Crystal, Space group, System, Theory, Remark, Result
Sr2ScRuO6, R-3, "neutral vacancy on the strontium sublattice, supercell of 30 atoms", PBEsol+DMFT, not the ground state, largest persistent d-electron local moment in the paramagnet 2.213 Bohr magnetons; largest instantaneous d-electron local moment 2.567 Bohr magnetons
Cu4ZnSi, Cmcm, -, r2SCAN meta-GGA, -, reflectance at 450 nm 63 %; reflectance at 550 nm 64 %; reflectance at 633 nm 72 %; reflectance at 650 nm 74 %
CrV3S8, P-6m2, -, r2SCAN+rVV10, -, DOS at E_F 0.11 per eV per atom
Sr5AuZn4, P4/mmm, -, r2SCAN meta-GGA, -, (ρλ)_max (worst transport axis) 19.7 ×10⁻¹⁶ Ω m²
C10H12N2O4Zn, P2/c, -, r2SCAN+rVV10, -, size of the Zn NMR quadrupolar coupling C_Q 12.4 MHz; maximum zinc nuclear quadrupole resonance (NQR) frequency 3.51 MHz
LiAm2O3, Immm, -, r2SCAN meta-GGA, -, DOS(E_F) (with SOC) 0.84 per eV per atom
Hf3Co, Cmcm, -, r2SCAN meta-GGA, -, shear modulus 40.3 GPa; elastic modulus (E) 108 GPa; Poisson's ratio 0.35; mass density 12.9 g cm⁻³; bulk modulus (K) 117 GPa; A_U 1.3
SrFeNiAs2, I-4m2, -, HSE06 hybrid DFT, -, calculated VBM–CBM gap 0.00 eV